DFT results

WC predicts that Pd5AuBi (P4/mmm) has a volume per atom of 17.5 Å³ per atom.

HSE gives a (100) slab of YbAu2Si2 (I4/mmm) (8.5 Å film) (remark: doubtful) a mean density of states in a window of roughly ±0.2 eV centred on EF of 0.278 states/eV per atom.